With r2SCAN, we obtain for the (001) surface of SrIn2O4 (Pnma) (ending in O over O and Sr) an out-of-plane displacement of outer oxygen atoms (positive away from the slab centre) of -0.15 Å.
With r2SCAN, we obtain for the (210) face of ordered BaZr₀.₅Ti₀.₅O₃ (Fm-3m) (outermost layer a half-occupied layer of Ba₂O₂, subsurface ZrTiO₄) an out-of-plane displacement of outer barium atoms (positive away from the slab centre) of -0.13 Å and an out-of-plane displacement of outer oxygen atoms (positive away from the slab centre) of -0.02 Å.
With r2SCAN, we obtain for the (001) face of AuPt₂IrBa₈ (Cmmm) (outermost layer a half-occupied layer of Ba₂Au, subsurface Pt) an out-of-plane displacement of outer gold atoms (positive away from the slab centre) of -0.15 Å and an out-of-plane displacement of outer barium atoms (positive away from the slab centre) of -0.28 Å.
With r2SCAN, we obtain for the (100) face of Au (gold) (Im-3m) (outermost layer a half-occupied layer of Au, subsurface Au) an out-of-plane displacement of outer gold atoms (positive away from the slab centre) of -0.42 Å.
Calculations on the (101) face of Ta₂ZrN (P4/nmm) (outermost layer Zr, subsurface Ta) with r2SCAN yield an out-of-plane displacement of outer zirconium atoms (positive away from the slab centre) of -0.25 Å.
With r2SCAN, we obtain for the (010) face of CaScO₄B (Pnma) (outermost layer a half-occupied layer of CaScO₄B, subsurface CaScO₄B) an out-of-plane displacement of outer scandium atoms (positive away from the slab centre) of -0.32 Å, an out-of-plane displacement of outer boron atoms (positive away from the slab centre) of -0.03 Å and an out-of-plane displacement of outer calcium atoms (positive away from the slab centre) of -0.02 Å.
Calculations on the (010) surface of C54 TiSi2 (Fddd) (ending in Si over Ti) with r2SCAN yield an out-of-plane displacement of outer silicon atoms (positive away from the slab centre) of -0.19 Å.
Calculations on the (100) face of CrMo₄Si₃ (I4/mcm) (outermost layer Mo, subsurface Si) with r2SCAN yield an out-of-plane displacement of outer molybdenum atoms (positive away from the slab centre) of -0.31 Å.
With r2SCAN, we obtain for the (100) face of LiYW₂O₈ (lithium yttrium double tungstate) (P2/c) (outermost layer O, subsurface a half-occupied layer of Li and O) an out-of-plane displacement of outer oxygen atoms (positive away from the slab centre) of -1.28 Å.
With r2SCAN, we obtain for the (001) face of PdNbSi (Pnma) (outermost layer Pd, subsurface Si) an out-of-plane displacement of outer palladium atoms (positive away from the slab centre) of -0.12 Å.
With r2SCAN, we obtain for the (103) face of PtLa₂O₂ (I4/mmm) (outermost layer O, subsurface La) an out-of-plane displacement of outer oxygen atoms (positive away from the slab centre) of 0.16 Å.
Calculations on the (021) face of CdDyCsTe₃ (Cmcm) (outermost layer a half-occupied layer of Dy, subsurface Te) with r2SCAN+rVV10 yield an out-of-plane displacement of outer dysprosium atoms (positive away from the slab centre) of -0.59 Å.
Calculations on the (0001) surface of ScIr3B2 (P6/mmm) (ending in half a plane of ScB2 over 3 Ir) with r2SCAN yield an out-of-plane displacement of outer scandium atoms (positive away from the slab centre) of -0.07 Å and an out-of-plane displacement of outer boron atoms (positive away from the slab centre) of -0.08 Å.
Calculations on the (001) face of Pd(NO₃)₂ (palladium dinitrate) (P2₁/c) (outermost layer O, subsurface O) with r2SCAN+rVV10 yield an out-of-plane displacement of outer oxygen atoms (positive away from the slab centre) of -0.52 Å.
Calculations on the (100) surface of BaIr2Si2 (P21/c) (ending in Si over Ir) with r2SCAN yield an out-of-plane displacement of outer silicon atoms (positive away from the slab centre) of 0.05 Å.
Calculations on the (010) surface of VAu5 (Cmmm) (ending in 2 Au over VAu) with r2SCAN yield an out-of-plane displacement of outer gold atoms (positive away from the slab centre) of -0.04 Å.
Calculations on the (10-10) face of Ta₄MnS₈ (P6₃/mmc) (outermost layer Ta, subsurface 2 S) with r2SCAN yield an out-of-plane displacement of outer tantalum atoms (positive away from the slab centre) of -0.31 Å.
With r2SCAN, we obtain for the (101) face of RuTi₃O₈ (Immm) (outermost layer a half-occupied layer of O, subsurface a half-occupied layer of RuO₂, a half-occupied layer of O and Ti) an out-of-plane displacement of outer oxygen atoms (positive away from the slab centre) of -0.09 Å.
With r2SCAN+rVV10, we obtain for the (010) face of Sn₂InBi₃Se₈ (C2/m) (outermost layer Sn2InBi3Se8, subsurface Sn2InBi3Se8) an out-of-plane displacement of outer indium atoms (positive away from the slab centre) of -0.51 Å and an out-of-plane displacement of outer tin atoms (positive away from the slab centre) of -0.23 Å.
With r2SCAN+rVV10, we obtain for the (102) face of GaAuCu₂Te₄ (I-42m) (outermost layer GaAuCu2Te4, subsurface GaAuCu2Te4) an out-of-plane displacement of outer gallium atoms (positive away from the slab centre) of -0.58 Å, an out-of-plane displacement of outer copper atoms (positive away from the slab centre) of -0.80 Å and an out-of-plane displacement of outer gold atoms (positive away from the slab centre) of -0.53 Å.
Calculations on the (100) face of ordered CoGa₀.₅Al₀.₅ (Fm-3m) (outermost layer a half-occupied layer of GaAl, subsurface 2 Co) with r2SCAN yield an out-of-plane displacement of outer gallium atoms (positive away from the slab centre) of -0.10 Å and an out-of-plane displacement of outer aluminum atoms (positive away from the slab centre) of -0.14 Å.
With r2SCAN+rVV10, we obtain for the (110) face of SnAg₂TeSe₂ (Cmc2₁) (outermost layer a half-occupied layer of Se, subsurface Ag) an out-of-plane displacement of outer selenium atoms (positive away from the slab centre) of 0.15 Å.
With r2SCAN, we obtain for the (20-1) face of WCa₂O₅ (C2) (outermost layer Ca, subsurface O) an out-of-plane displacement of outer calcium atoms (positive away from the slab centre) of -0.53 Å.
Calculations on the (210) surface of Sr2NF (Fd-3m) (ending in N (out of Sr2N2F2) over Sr, Sr2NF2 (out of Sr2N2F2) and Sr) with r2SCAN yield an out-of-plane displacement of outer nitrogen atoms (positive away from the slab centre) of -0.21 Å.